Simulation summary

Within HSEsol, trigonal cadmium magnesium selenide CdMg$_{5}$Se$_{6}$ (P3m1) is found to have a theoretical E$_{g}$ of 2.64 eV.
Within r2SCAN, monoclinic Cd$_{4}$Mg$_{3}$ZnS$_{2}$Te$_{6}$ (Cm) (sheared by +3% between the [010] and [100] axes) is found to have a mean nearest-neighbor separation of 2.670 Å, a shortest Mg–neighbor distance in the first coordination shell of 2.606 Å and a longest Mg–neighbour distance in the first coordination sphere of 2.825 Å.
Within r2SCAN with HSE06 band edges, N on Ge's site in orthorhombic ZnGeN2 (Pna21) (in equilibrium with the phases into which the crystal would decompose) is found to have an E$_{form}$ at the VBM (q = +1) of 6.13 eV, an E$_{form}$ at the VBM (q = 0) of 7.90 eV and an E$_{form}$ at the VBM (q = -1) of 10.44 eV.
monoclinic AgZn$_{8}$Ga$_{2}$ intermetallic (C2/m) was studied in r2SCAN, where its elastic modulus c$_{46}$ equals -6.4 GPa.
Ru3O8 (Pmna) was studied in r2SCAN (remark: the magnetic order is undecided), where its magnetic moment equals 0.00 μB per atom.
monoclinic AgPtTeO$_{6}$ (C2/c) was studied in r2SCAN, where its rms displacement of Te along the a axis at 298 K equals 0.059 Å, its square root of the b-axis mean-square displacement of Te at 298 K equals 0.058 Å, its rms thermal displacement of Te atoms parallel to c at 298 K equals 0.078 Å, its rms displacement of O along the a axis at 298 K equals 0.083 Å, its square root of the b-axis mean-square displacement of O at 298 K equals 0.082 Å and its rms thermal displacement of O atoms parallel to c at 298 K equals 0.096 Å.
Within r2SCAN with HSE06 band edges, interstitial Ta in Mg2TaN3 (C2/m) (remark: further charges may be stable) is found to have an E(2+/1+) - E$_{VBM}$ of 2.12 eV, an E$_{CBM}$ - E(2+/1+) of 0.01 eV, an E(1+/0) - E$_{VBM}$ of 2.13 eV and an E$_{CBM}$ - E(1+/0) of 0.00 eV.
Tb2Co2Al (Immm) was studied in r2SCAN, where its density ρ equals 8.19 g/cm³.
Within r2SCAN, monoclinic ScPd$_{2}$Au$_{8}$ intermetallic (C2/m) is found to have a scandium 3d occupation number per atom of 1.8, an occupied Sc 3d band center relative to the Fermi level of -3.24 eV, a palladium 4d occupation number per atom of 9.5, an occupied Pd 4d band center relative to the Fermi level of -2.17 eV, a gold 5d occupation number per atom of 9.7 and an occupied Au 5d band center relative to the Fermi level of -4.53 eV.
orthorhombic Sc$_{2}$TaCo$_{3}$ intermetallic (Cmmm) was studied in r2SCAN, where its reflectivity (450 nm) equals 53 %, its reflectivity (550 nm) equals 49 %, its reflectivity (633 nm) equals 45 % and its reflectivity (650 nm) equals 45 %.
double perovskite Nd$_{2}$CoMnO$_{6}$ was studied in r2SCAN+U, where its rms displacement of Nd along the a axis at 298 K equals 0.069 Å, its square root of the b-axis mean-square displacement of Nd at 298 K equals 0.070 Å, its rms thermal displacement of Nd atoms parallel to c at 298 K equals 0.068 Å, its rms displacement of Co along the a axis at 298 K equals 0.062 Å, its square root of the b-axis mean-square displacement of Co at 298 K equals 0.064 Å and its rms thermal displacement of Co atoms parallel to c at 298 K equals 0.064 Å.
Within HSE06, tetragonal CuIn$_{5}$ intermetallic (P4/mmm) (remark: doubtful: it includes the strain energy of another functional's geometry) is found to have a ΔE$_{f}$ of 0.02 eV atom⁻¹.
Within HSE06, Cl migration by the vacancy mechanism in Ga2O3 (β-phase, on O's site, paired with a vacancy of O, charge +1) (remark: this method missed its lab check) is found to have a migration energy along the [0 1 0] direction of 3.94 eV.
Within r2SCAN, Nd2Cu2O5 (Pbam) (remark: 4f levels left out) is found to have an E_above_hull of 31 meV per atom, a density ρ of 7.65 g/cm³ and a M$_{tot}$ (excl. 4f) of 0.00 μB per formula unit.
monoclinic Nb$_{4}$Rh$_{4}$AsP$_{3}$ (Pm) was studied in PBEsol, where its isotropic aggregate V$_{P}$ equals 6.322 km/s, its S-wave velocity of the polycrystalline material equals 3.144 km/s and its Debye temperature from elastic constants equals 433.4 K.
Within r2SCAN+rVV10, monoclinic Mg$_{2}$Sn$_{2}$As$_{3}$P (C2) (temperature: 600 K) is found to have a 3rd-order/2nd-order force ratio in percent for thermal displacements with classical statistics of 26, a Γ$_{4ph}$ as a percentage of Γ$_{total}$ for heat-carrying phonons of 17 and a Wigner coherence term as a percentage of total κ$_{L}$ of 2.